Compound	Symmetry	System	Functional	Result
Ni5O8	R-3m	at 300 K	r²SCAN+U	median v_g (heat carriers, highest-κ direction) 3.4 km/s; median lifetime of phonons carrying heat along the best-conducting direction 16 ps
rhombohedral SnIn₂SrO₆	R-3	at 300 K	r2SCAN	median v_g (heat carriers, highest-κ direction) 2.7 km/s; median lifetime of phonons carrying heat along the best-conducting direction 16 ps
monoclinic MnCaP₄O₁₂	C2/c	at 300 K	r²SCAN+U	thermal-conductivity-weighted median phonon group velocity 1.9 km/s
monoclinic RhCrBr₆	C2	at 300 K	r²SCAN+U+rVV10	median v_g (heat carriers, highest-κ direction) 1.5 km/s; median lifetime of phonons carrying heat along the best-conducting direction 16 ps
monoclinic PtS₂O₈	C2/m	at 300 K	r²SCAN+rVV10	median group velocity of heat-carrying phonons along the direction of lowest thermal conductivity 1.0 km/s
aluminate sodalite Al₆Ca₄O₁₂Te	-	at 300 K	r2SCAN	thermal-conductivity-weighted median phonon group velocity 2.4 km/s
hexagonal ordered W₀.₇₅Mo₀.₂₅Se₂	P-6m2	at 600 K	r²SCAN+rVV10	median v_g (heat carriers, highest-κ direction) 2.3 km/s; median lifetime of phonons carrying heat along the best-conducting direction 23 ps
Nb2C	Pnma	at 600 K	r2SCAN	median v_g (heat carriers, highest-κ direction) 1.9 km/s; median lifetime of phonons carrying heat along the best-conducting direction 25 ps